formula	symmetry	theory	remark	result
orthorhombic ordered Hf0.5Zr0.5Ge2	Amm2, no. 38	r2SCAN meta-GGA	-	unit-cell volume (12 atoms) 216.2 Å³
wurtzite ZnTe	P63mc, no. 186	SevenNet-0 (machine-learned potential)	-	unit cell volume (4 atoms) 118.4 Å³; volume per atom 29.59 Å³
tetragonal BaSr2Sn2O7	P42/mnm, no. 136	r2SCAN meta-GGA	-	conventional cell volume (Z = 4) 700.3 Å³; volume per atom 14.59 Å³
LiUFe4P4	Cmmm	r2SCAN meta-GGA	-	volume of the unit cell (Z = 2) 257.7 Å³; volume per atom 12.88 Å³
hexagonal GeTe2	P63mc, no. 186	r2SCAN+rVV10	-	unit cell volume 163.4 Å³; number of atoms in the cell 6
trigonal MgGeP	P-3m1, no. 164	r2SCAN meta-GGA	-	unit-cell volume (Z = 2) 135.2 Å³; volume per atom 22.54 Å³
monoclinic NiP2	-	r2SCAN meta-GGA	-	volume of the unit cell 176.3 Å³; number of atoms in the cell 12; volume per atom 14.69 Å³
cubic Cu3S4	Fd-3m, no. 227	r2SCAN meta-GGA	-	cell volume V 916.9 Å³; number of formula units Z 8
orthorhombic ordered Hg0.75Cd0.25S0.5Se0.5	Cmm2, no. 35	LAK	-	cell volume (16 atoms) 467.9 Å³; volume per atom 29.24 Å³
cubic BaCu3Ru4O12	Im-3, no. 204	LAK	doubtful	cell volume V (40 atoms) 440.4 Å³
orthorhombic TaVN2	Pmma, no. 51	DFT (PBEsol)	-	unit-cell volume 76.69 Å³; number of atoms in the cell 8
orthorhombic BiSbSe3	-	r2SCAN+rVV10	-	volume of the conventional unit cell (Z = 4) 560.2 Å³
CuPt-ordered In0.5Ga0.5Sb	R3m, no. 160	WC	-	unit cell volume (hexagonal axes, 12 atoms) 385.9 Å³; volume per atom 32.16 Å³
hexagonal Ta2Al3C4	P63/mmc, no. 194	DFT (PBE)	-	cell volume 203.2 Å³; number of atoms in the cell 18
cubic perovskite PbTiO3	-	DFT (PBEsol)	-	cell volume V (Z = 1) 60.46 Å³
tetragonal Ba2AgTl4Al3	P-4m2, no. 115	BEEF-vdW	-	unit cell volume (10 atoms) 293.0 Å³